r²SCAN+rVV10 shifted to the HSE06 gap gives Ba2MnSe3 in Cmcm a computed offset of the absorption onset above the band gap of 0.51 eV, an absorption threshold for vertical transitions at α = 10 μm⁻¹ of 3.19 eV, a direct absorption coefficient at 589 nm of 0.00 per μm and a limiting efficiency of a 0.5-micrometre-thick solar cell based on the direct absorption spectrum of 4.5 %. r²SCAN+rVV10 shifted to the HSE06 gap gives Mg2AuGaSe4 in I-42m a computed offset of the absorption onset above the band gap of 0.09 eV, an absorption threshold for vertical transitions at α = 10 μm⁻¹ of 2.96 eV, a direct absorption coefficient at 589 nm of 2.5 per μm and a limiting efficiency of a 0.5-micrometre-thick solar cell based on the direct absorption spectrum of 22.0 %. r²SCAN+rVV10 shifted to the HSE06 gap predicts that Cs2MgCdBi2 in P-4m2 has a computed offset of the absorption onset above the band gap of 0.13 eV, an absorption threshold for vertical transitions at α = 10 μm⁻¹ of 1.83 eV, a direct absorption coefficient at 589 nm of 19 per μm and a limiting efficiency of a 0.5-micrometre-thick solar cell based on the direct absorption spectrum of 9.5 %. r²SCAN shifted to the HSE06 gap gives Rb3KMg2Sn2 in Pm a computed offset of the absorption onset above the band gap of 0.40 eV, an absorption threshold for vertical transitions at α = 10 μm⁻¹ of 1.49 eV, a direct absorption coefficient at 589 nm of 64 per μm and a limiting efficiency of a 0.5-micrometre-thick solar cell based on the direct absorption spectrum of 9.1 %. r²SCAN+rVV10 shifted to the HSE06 gap predicts that C24H12F8I2N6O2 in P-1 has a computed offset of the absorption onset above the band gap of 0.08 eV, an absorption threshold for vertical transitions at α = 10 μm⁻¹ of 3.32 eV, a direct absorption coefficient at 589 nm of 0.00 per μm and a limiting efficiency of a 0.5-micrometre-thick solar cell based on the direct absorption spectrum of 6.4 %. r²SCAN shifted to the HSE06 gap+SOC gives Pb2GeS4 in P2_1/c a computed offset of the absorption onset above the band gap of 0.25 eV, an absorption threshold for vertical transitions at α = 10 μm⁻¹ of 2.85 eV, a direct absorption coefficient at 589 nm of 0.00 per μm and a limiting efficiency of a 0.5-micrometre-thick solar cell based on the direct absorption spectrum of 9.5 %. r²SCAN+rVV10 shifted to the HSE06 gap gives FrCuCl6 in P-1 a computed offset of the absorption onset above the band gap of 0.17 eV, an absorption threshold for vertical transitions at α = 10 μm⁻¹ of 2.00 eV, a direct absorption coefficient at 589 nm of 4.1 per μm and a limiting efficiency of a 0.5-micrometre-thick solar cell based on the direct absorption spectrum of 17.9 %. r²SCAN+rVV10 shifted to the HSE06 gap gives K2NiVSe4 in Fddd a computed offset of the absorption onset above the band gap of 0.26 eV, an absorption threshold for vertical transitions at α = 10 μm⁻¹ of 1.86 eV, a direct absorption coefficient at 589 nm of 20 per μm and a limiting efficiency of a 0.5-micrometre-thick solar cell based on the direct absorption spectrum of 21.8 %.